First-principles data

Q: What does r²SCAN give for V2IrC (P6_3/mmc, No. 194)?
A: The 11 component of the elastic stiffness tensor in Voigt notation is 507 GPa, the 12 component of the elastic stiffness tensor in Voigt notation is 176 GPa, the 13 component of the elastic stiffness tensor in Voigt notation is 175 GPa, the 33 component of the elastic stiffness tensor in Voigt notation is 576 GPa and the 44 component of the elastic stiffness tensor in Voigt notation is 142 GPa.

Task: estimate the r²SCAN result for CaIrZnGa (C2/m, No. 12).
Answer: 11 component of the elastic stiffness tensor in Voigt notation 106 GPa, 12 component of the elastic stiffness tensor in Voigt notation 58.2 GPa, 13 component of the elastic stiffness tensor in Voigt notation 52.0 GPa, 22 component of the elastic stiffness tensor in Voigt notation 122 GPa, 23 component of the elastic stiffness tensor in Voigt notation 63.5 GPa and 33 component of the elastic stiffness tensor in Voigt notation 92.5 GPa

Q: What does r²SCAN give for Sr2MnRh2 (Immm, No. 71)?
A: The 44 component of the elastic stiffness tensor in Voigt notation is 22.3 GPa, the 55 component of the elastic stiffness tensor in Voigt notation is 24.8 GPa and the 66 component of the elastic stiffness tensor in Voigt notation is 34.9 GPa.

Task: estimate the r²SCAN+rVV10 result for C2H12GaN2O11P3 (Cc, No. 9).
Answer: 46 component of the elastic stiffness tensor in Voigt notation -1.4 GPa

Task: estimate the r²SCAN result for FeSn2 (I4/mcm, No. 140).
Answer: 11 component of the elastic stiffness tensor in Voigt notation 177 GPa, 12 component of the elastic stiffness tensor in Voigt notation 20.3 GPa, 13 component of the elastic stiffness tensor in Voigt notation 39.1 GPa, 33 component of the elastic stiffness tensor in Voigt notation 185 GPa, 44 component of the elastic stiffness tensor in Voigt notation 47.9 GPa and 66 component of the elastic stiffness tensor in Voigt notation 70.2 GPa

Q: What does r²SCAN+rVV10 give for Ag2Sn3Se8 (C2/m, No. 12)?
A: The 46 component of the elastic stiffness tensor in Voigt notation is 3.5 GPa.

Task: estimate the r²SCAN result for GaAl2N3 (Cc, No. 9).
Answer: 11 component of the elastic stiffness tensor in Voigt notation 412 GPa, 12 component of the elastic stiffness tensor in Voigt notation 121 GPa, 13 component of the elastic stiffness tensor in Voigt notation 84.2 GPa, 22 component of the elastic stiffness tensor in Voigt notation 412 GPa, 23 component of the elastic stiffness tensor in Voigt notation 84.6 GPa and 33 component of the elastic stiffness tensor in Voigt notation 450 GPa

Q: What does r²SCAN give for Ti2MnCo3 (P-3m1, No. 164)?
A: The 11 component of the elastic stiffness tensor in Voigt notation is 304 GPa, the 12 component of the elastic stiffness tensor in Voigt notation is 100 GPa, the 13 component of the elastic stiffness tensor in Voigt notation is 89.7 GPa, the 33 component of the elastic stiffness tensor in Voigt notation is 314 GPa, the 44 component of the elastic stiffness tensor in Voigt notation is 92.6 GPa and the 14 component of the elastic stiffness tensor in Voigt notation is 13.4 GPa.

Task: estimate the r²SCAN result for DyNbO4 (C2/c).
Answer: 46 component of the elastic stiffness tensor in Voigt notation -0.4 GPa

Task: estimate the r²SCAN result for BaSiB2Se6 (P1).
Answer: 44 component of the elastic stiffness tensor in Voigt notation 20.7 GPa, 55 component of the elastic stiffness tensor in Voigt notation 31.0 GPa, 66 component of the elastic stiffness tensor in Voigt notation 16.0 GPa, 14 component of the elastic stiffness tensor in Voigt notation -0.1 GPa, 15 component of the elastic stiffness tensor in Voigt notation 2.7 GPa and 16 component of the elastic stiffness tensor in Voigt notation -3.2 GPa

Task: estimate the r²SCAN result for Rb2Al2O(PO4)2 (P-1, No. 2).
Answer: 11 component of the elastic stiffness tensor in Voigt notation 75.4 GPa, 12 component of the elastic stiffness tensor in Voigt notation 5.5 GPa, 13 component of the elastic stiffness tensor in Voigt notation 16.7 GPa, 22 component of the elastic stiffness tensor in Voigt notation 102 GPa, 23 component of the elastic stiffness tensor in Voigt notation 13.7 GPa and 33 component of the elastic stiffness tensor in Voigt notation 36.9 GPa

Q: What does r²SCAN give for BaVS3 (Cc, No. 9)?
A: The 44 component of the elastic stiffness tensor in Voigt notation is 18.6 GPa, the 55 component of the elastic stiffness tensor in Voigt notation is 13.8 GPa, the 66 component of the elastic stiffness tensor in Voigt notation is 24.9 GPa, the 15 component of the elastic stiffness tensor in Voigt notation is 8.2 GPa, the 25 component of the elastic stiffness tensor in Voigt notation is 1.9 GPa and the 35 component of the elastic stiffness tensor in Voigt notation is 7.9 GPa.

Task: estimate the r²SCAN result for BaSn2F10 (C2/c, No. 15).
Answer: 44 component of the elastic stiffness tensor in Voigt notation 17.4 GPa, 55 component of the elastic stiffness tensor in Voigt notation 21.7 GPa, 66 component of the elastic stiffness tensor in Voigt notation 21.2 GPa, 15 component of the elastic stiffness tensor in Voigt notation 2.5 GPa, 25 component of the elastic stiffness tensor in Voigt notation 3.5 GPa and 35 component of the elastic stiffness tensor in Voigt notation 4.0 GPa

Task: estimate the r²SCAN result for Ca4PdAu3 (Pmm2).
Answer: 11 component of the elastic stiffness tensor in Voigt notation 65.9 GPa, 12 component of the elastic stiffness tensor in Voigt notation 44.1 GPa, 13 component of the elastic stiffness tensor in Voigt notation 33.2 GPa, 22 component of the elastic stiffness tensor in Voigt notation 82.0 GPa, 23 component of the elastic stiffness tensor in Voigt notation 46.3 GPa and 33 component of the elastic stiffness tensor in Voigt notation 94.1 GPa

Task: estimate the r²SCAN+rVV10 result for IrS4 (P2_1/c, No. 14).
Answer: 44 component of the elastic stiffness tensor in Voigt notation 48.6 GPa, 55 component of the elastic stiffness tensor in Voigt notation 26.5 GPa, 66 component of the elastic stiffness tensor in Voigt notation 24.4 GPa, 15 component of the elastic stiffness tensor in Voigt notation -9.8 GPa, 25 component of the elastic stiffness tensor in Voigt notation -1.0 GPa and 35 component of the elastic stiffness tensor in Voigt notation -38.7 GPa

Task: estimate the r²SCAN result for Fe2Ni3Ir2 (C2/m, No. 12).
Answer: 44 component of the elastic stiffness tensor in Voigt notation 144 GPa, 55 component of the elastic stiffness tensor in Voigt notation 88.4 GPa, 66 component of the elastic stiffness tensor in Voigt notation 140 GPa, 15 component of the elastic stiffness tensor in Voigt notation -17.6 GPa, 25 component of the elastic stiffness tensor in Voigt notation -3.8 GPa and 35 component of the elastic stiffness tensor in Voigt notation 43.7 GPa

Q: What does r²SCAN+rVV10 give for C8H8O4Zn (P-1, No. 2)?
A: The 11 component of the elastic stiffness tensor in Voigt notation is 46.6 GPa, the 12 component of the elastic stiffness tensor in Voigt notation is 13.4 GPa, the 13 component of the elastic stiffness tensor in Voigt notation is 14.7 GPa, the 22 component of the elastic stiffness tensor in Voigt notation is 35.2 GPa, the 23 component of the elastic stiffness tensor in Voigt notation is 4.4 GPa and the 33 component of the elastic stiffness tensor in Voigt notation is 26.5 GPa.

Task: estimate the r²SCAN result for Mg3CoRh2Sn3 (P-62m, No. 189).
Answer: 11 component of the elastic stiffness tensor in Voigt notation 181 GPa, 12 component of the elastic stiffness tensor in Voigt notation 95.2 GPa, 13 component of the elastic stiffness tensor in Voigt notation 70.6 GPa, 33 component of the elastic stiffness tensor in Voigt notation 124 GPa and 44 component of the elastic stiffness tensor in Voigt notation 54.0 GPa

Q: What does r²SCAN give for Sc4SnBiN (Cmcm, No. 63)?
A: The 44 component of the elastic stiffness tensor in Voigt notation is 26.6 GPa, the 55 component of the elastic stiffness tensor in Voigt notation is 63.4 GPa and the 66 component of the elastic stiffness tensor in Voigt notation is 26.6 GPa.

Q: What does r²SCAN+U give for CaFeSn2O6 (P42/nmc)?
A: The 11 component of the elastic stiffness tensor in Voigt notation is 319 GPa, the 12 component of the elastic stiffness tensor in Voigt notation is 120 GPa, the 13 component of the elastic stiffness tensor in Voigt notation is 118 GPa, the 33 component of the elastic stiffness tensor in Voigt notation is 307 GPa, the 44 component of the elastic stiffness tensor in Voigt notation is 84.6 GPa and the 66 component of the elastic stiffness tensor in Voigt notation is 85.4 GPa.

Q: What does r²SCAN+U+rVV10 give for Co(PF6)2 (P-1, No. 2)?
A: The 44 component of the elastic stiffness tensor in Voigt notation is 21.1 GPa, the 55 component of the elastic stiffness tensor in Voigt notation is 18.0 GPa, the 66 component of the elastic stiffness tensor in Voigt notation is 20.2 GPa, the 14 component of the elastic stiffness tensor in Voigt notation is -3.9 GPa, the 15 component of the elastic stiffness tensor in Voigt notation is -1.3 GPa and the 16 component of the elastic stiffness tensor in Voigt notation is -3.4 GPa.

Task: estimate the r²SCAN result for Sc2Pd2Ga3Al (Cm, No. 8).
Answer: 44 component of the elastic stiffness tensor in Voigt notation 87.0 GPa, 55 component of the elastic stiffness tensor in Voigt notation 68.8 GPa, 66 component of the elastic stiffness tensor in Voigt notation 40.9 GPa, 15 component of the elastic stiffness tensor in Voigt notation -1.4 GPa, 25 component of the elastic stiffness tensor in Voigt notation 2.8 GPa and 35 component of the elastic stiffness tensor in Voigt notation 1.1 GPa

Task: estimate the r²SCAN result for Ca3Cu2Zn4 (C2/m, No. 12).
Answer: 46 component of the elastic stiffness tensor in Voigt notation -1.3 GPa

Q: What does r²SCAN give for Y3Co2Si4 (C2/m, No. 12)?
A: The 44 component of the elastic stiffness tensor in Voigt notation is 71.4 GPa, the 55 component of the elastic stiffness tensor in Voigt notation is 57.4 GPa, the 66 component of the elastic stiffness tensor in Voigt notation is 97.7 GPa, the 15 component of the elastic stiffness tensor in Voigt notation is 13.5 GPa, the 25 component of the elastic stiffness tensor in Voigt notation is 7.9 GPa and the 35 component of the elastic stiffness tensor in Voigt notation is -12.5 GPa.